crystal  symmetry  case  theory  result
NaBS2O8  P2/c  temperature: 300 K  r²SCAN  v_median of heat-carrying phonons 2.4 km/s
BiMnSe3  P21/m  at 300 K  r2SCAN+rVV10  median group velocity of heat-carrying phonons along the direction of highest thermal conductivity 1.1 km/s; median phonon lifetime (heat-carrying modes, κ_max direction) 2.5 ps
AgSbO3  C2/m  temperature: 600 K  r²SCAN  median group velocity vg of the heat carriers in the most thermally resistive direction 1.8 km/s; median τ of heat-carrying phonons along the direction of lowest κ 3.2 ps
AlLaBa2Te5  Cmc21  temperature: 300 K  r2SCAN+rVV10  median group velocity of heat-carrying phonons along the direction of highest thermal conductivity 1.2 km/s; median phonon lifetime (heat-carrying modes, κ_max direction) 9.6 ps
HfCrCuS4  Cm  temperature: 600 K  r²SCAN  median group velocity of heat-carrying phonons along the direction of highest thermal conductivity 2.0 km/s; median phonon lifetime (heat-carrying modes, κ_max direction) 8.2 ps
ZnCa2AsP  Cmc21  temperature: 600 K  r²SCAN  median group velocity vg of the heat carriers in the most thermally resistive direction 2.1 km/s; median τ of heat-carrying phonons along the direction of lowest κ 4.5 ps
MoVCrO7  P-1  temperature: 300 K  r2SCAN+U  v_median of heat-carrying phonons 2.5 km/s
Sn2Cs2O3  Pnma  temperature: 300 K  r2SCAN+rVV10  median group velocity vg of the heat carriers in the most thermally resistive direction 0.79 km/s; median τ of heat-carrying phonons along the direction of lowest κ 14 ps
Ga2MgSe4  R-3m  temperature: 300 K  r2SCAN+rVV10  median group velocity of heat-carrying phonons along the direction of highest thermal conductivity 1.7 km/s; median phonon lifetime (heat-carrying modes, κ_max direction) 16 ps
VLa2LiO6  P-1  temperature: 600 K  r²SCAN  median group velocity vg of the heat carriers in the most thermally resistive direction 2.0 km/s; median τ of heat-carrying phonons along the direction of lowest κ 4.7 ps
V2FeO6  C2/m  temperature: 300 K  r2SCAN+U  median group velocity of heat-carrying phonons along the direction of highest thermal conductivity 2.8 km/s; median phonon lifetime (heat-carrying modes, κ_max direction) 1.4 ps
HgPb2O2I2  C2/m  temperature: 300 K  r2SCAN+rVV10  median group velocity of heat-carrying phonons along the direction of highest thermal conductivity 1.1 km/s; median phonon lifetime (heat-carrying modes, κ_max direction) 8.5 ps
Sn4Pd  Ccce  temperature: 300 K  r²SCAN  median group velocity vg of the heat carriers in the most thermally resistive direction 1.3 km/s; median τ of heat-carrying phonons along the direction of lowest κ 25 ps
FeBa2As2O6  C2/m  temperature: 300 K  r2SCAN+U  median group velocity vg of the heat carriers in the most thermally resistive direction 2.4 km/s; median τ of heat-carrying phonons along the direction of lowest κ 16 ps
BaCr2S4  Pmmn  at 600 K  r²SCAN  median group velocity of heat-carrying phonons along the direction of highest thermal conductivity 2.3 km/s; median phonon lifetime (heat-carrying modes, κ_max direction) 3.8 ps
In2Ca3As4  Pnnm  temperature: 600 K  r2SCAN+rVV10  median group velocity of heat-carrying phonons along the direction of highest thermal conductivity 1.9 km/s; median phonon lifetime (heat-carrying modes, κ_max direction) 3.6 ps
hexagonal perovskite NiRbCl3  -  temperature: 300 K  r2SCAN+U  median group velocity vg of the heat carriers in the most thermally resistive direction 1.5 km/s; median τ of heat-carrying phonons along the direction of lowest κ 3.0 ps
GdRuO4  P-1  at 300 K  r²SCAN  median group velocity of heat-carrying phonons along the direction of highest thermal conductivity 2.2 km/s; median phonon lifetime (heat-carrying modes, κ_max direction) 9.6 ps
K2MgSe2O6  R-3m  temperature: 300 K  r²SCAN  median group velocity of heat-carrying phonons along the direction of highest thermal conductivity 2.0 km/s; median phonon lifetime (heat-carrying modes, κ_max direction) 1.7 ps
Ba2HOAt  C2/m  temperature: 300 K  r2SCAN+rVV10  median group velocity of heat-carrying phonons along the direction of highest thermal conductivity 1.1 km/s; median phonon lifetime (heat-carrying modes, κ_max direction) 6.9 ps
Cu2Sr2TeO6Br2  P21/c  temperature: 600 K  r²SCAN  median group velocity vg of the heat carriers in the most thermally resistive direction 1.4 km/s; median τ of heat-carrying phonons along the direction of lowest κ 5.9 ps
TiGa4O8  C2/m  temperature: 300 K  r²SCAN  median group velocity vg of the heat carriers in the most thermally resistive direction 2.2 km/s; median τ of heat-carrying phonons along the direction of lowest κ 8.0 ps
MoWTeSeS2  P3m1  temperature: 600 K  r2SCAN+rVV10  median group velocity vg of the heat carriers in the most thermally resistive direction 1.3 km/s; median τ of heat-carrying phonons along the direction of lowest κ 67 ps
AlInSr2O5  Cmc21  temperature: 600 K  r²SCAN  median group velocity of heat-carrying phonons along the direction of highest thermal conductivity 2.2 km/s; median phonon lifetime (heat-carrying modes, κ_max direction) 1.7 ps
VLiO2  C2/m  temperature: 600 K  r2SCAN+U  median group velocity of heat-carrying phonons along the direction of highest thermal conductivity 3.2 km/s; median phonon lifetime (heat-carrying modes, κ_max direction) 0.92 ps
Si2Se  Cmcm  at 600 K  r2SCAN+rVV10  median group velocity of heat-carrying phonons along the direction of highest thermal conductivity 2.9 km/s; median phonon lifetime (heat-carrying modes, κ_max direction) 8.7 ps
Sc2Te3  P21/m  temperature: 300 K  r2SCAN+rVV10  median group velocity of heat-carrying phonons along the direction of highest thermal conductivity 1.4 km/s; median phonon lifetime (heat-carrying modes, κ_max direction) 18 ps
MgSeO3·2H2O  P21/c  temperature: 300 K  r²SCAN  v_median of heat-carrying phonons 2.8 km/s
Ho2Te4O11  C2/c  temperature: 600 K  r²SCAN  median group velocity of heat-carrying phonons along the direction of highest thermal conductivity 2.0 km/s; median phonon lifetime (heat-carrying modes, κ_max direction) 5.5 ps
MnBi2Te4  R-3m  temperature: 300 K  r2SCAN+rVV10  median group velocity vg of the heat carriers in the most thermally resistive direction 0.73 km/s; median τ of heat-carrying phonons along the direction of lowest κ 50 ps
Y2Te4O11  C2/c  at 300 K  r²SCAN  median group velocity of heat-carrying phonons along the direction of highest thermal conductivity 2.1 km/s; median phonon lifetime (heat-carrying modes, κ_max direction) 10 ps
BiMg3Sb  P21/m  temperature: 300 K  r2SCAN+rVV10  median group velocity of heat-carrying phonons along the direction of highest thermal conductivity 1.4 km/s; median phonon lifetime (heat-carrying modes, κ_max direction) 20 ps